Computed values

formula, functional, barrier height for electrons going from PdSe2 to WS2 [eV]
bilayer with WS2 on top of PdSe2, r2SCAN+rVV10 with HSE06 band edges, -0.057